B19 WIr (Pmma) was studied in HSE06 hybrid DFT, where its HSE06 bulk modulus equals 375 GPa, its shear modulus calculated with the HSE06 hybrid functional equals 204 GPa and its Young's modulus calculated with HSE06 equals 518 GPa.
Within HSE06+D3, As5F3 (P-3) is found to have a HSE06 bulk modulus of 17 GPa, a shear modulus calculated with the HSE06 hybrid functional of 11 GPa and a Young's modulus calculated with HSE06 of 27 GPa.